When NdB$_{6}$(111) with a hexagonal NbN(10$\bar{1}$1) overlayer is calculated with r2SCAN+rVV10, the ideal work of separation is 2.57 J/m^2, the smallest cross-interface atomic separation is 1.62 Å and the work function of the film minus that of the substrate is -0.383 eV.
When Cu(100) with a VTc(110) overlayer, coincidence cell 4 is calculated with r2SCAN+rVV10, the ideal work of separation is 4.40 J/m^2, the smallest cross-interface atomic separation is 2.53 Å and the work function of the film minus that of the substrate is 0.290 eV.
We ran r2SCAN+rVV10 on cubic LaAlO$_{3}$(110) with a cubic ZnS(110) overlayer and found that its ideal work of separation is 1.37 J/m^2, its smallest cross-interface atomic separation is 2.00 Å and its interface dipole potential is 1.45 eV.
We ran r2SCAN+rVV10 on P-31c Ti3O(0001) on Pm-3m CsBr(100) (remark: this method failed a lab check: work of separation) and found that its ideal work of separation is 0.901 J/m^2.
We ran r2SCAN+rVV10 on BaSe$_{3}$(100) with a tetragonal MoO$_{2}$(100) overlayer (remark: this method failed a lab check: work of separation) and found that its ideal work of separation is 0.985 J/m^2.
When PaAs(100) with an In(101) overlayer is calculated with r2SCAN+rVV10, the ideal work of separation is 1.32 J/m^2, the smallest cross-interface atomic separation is 3.12 Å and the work function of the film minus that of the substrate is 0.616 eV.
We ran r2SCAN+rVV10 on Be(0001)/scheelite-structured LiYF$_{4}$(112) (remark: this method failed a lab check: a work of adhesion's change between two substrates) and found that its ideal work of separation is 0.34 J/m^2, its work of adhesion (capped at twice the metal surface energy) is 0.34 J/m^2 and its contact angle is 146 deg.
When HfSe$_{3}$(001) with a monoclinic HfZrO$_{4}$(001) [ferroelectric hafnia (100)] overlayer is calculated with r2SCAN+rVV10, the ideal work of separation is 0.378 J/m^2, the smallest cross-interface atomic separation is 3.12 Å and the interface dipole potential is 0.546 eV.